compound, theory, energy above the quartz form [kJ/mol per T]
CHA-type SiO2 at 290 K and 2 bar, PBE-D3(BJ), 14.2